Computed values

Formula, Symmetry, Case, Functional, Remark, Result
monoclinic LaVO4, -, Si_V, r²SCAN with HSE06 band edges, further charges may be stable, ZPL of the conduction-band-to-defect transition (initial charge state 0) 3.69 eV; relaxation energy for electron capture in charge state 0 1.13 eV; average phonon energy for electron capture in charge state 0 60 meV; lower-bound Huang-Rhys factor for capture of an electron by the defect with charge 0 18.9; classical barrier height Eb for radiationless electron capture at defect charge 0 1.46 eV; emission peak energy for radiative electron capture in charge state 0 2.56 eV
HfS2, "R-3m, rhombohedral", Nb_Hf, r²SCAN+rVV10 with HSE06 band edges, -, 0–0 transition energy for hole capture starting from charge state 0 1.06 eV; relaxation energy for hole capture in charge state 0 0.30 eV; mean phonon energy of the q → q + 1 hole-capture transition with q = 0 32 meV; lower bound on the electron–phonon coupling strength (Huang–Rhys S) for hole capture at defect charge 0 9.5; classical activation energy for non-radiative capture of a hole by the defect with charge 0 0.46 eV; emission peak energy for radiative hole capture in charge state 0 0.75 eV
CaSc2TiO6, "R3, rhombohedral", Sc_Ti, r²SCAN with HSE06 band edges, further charges may be stable, ZPL of the conduction-band-to-defect transition (initial charge state 0) 4.24 eV; relaxation energy for electron capture in charge state 0 1.22 eV; average phonon energy for electron capture in charge state 0 63 meV; lower-bound Huang-Rhys factor for capture of an electron by the defect with charge 0 19.5; classical barrier height Eb for radiationless electron capture at defect charge 0 1.87 eV; emission peak energy for radiative electron capture in charge state 0 3.02 eV
wurtzite BP, "P63mc, hexagonal", Vac_P, r²SCAN with HSE06 band edges, -, ZPL of the conduction-band-to-defect transition (initial charge state +1) 1.09 eV; relaxation energy for electron capture in charge state +1 0.06 eV; emission peak energy for radiative electron capture in charge state +1 1.04 eV; free-to-bound emission linewidth at 300 K (electron capture in charge state +1) 0.13 eV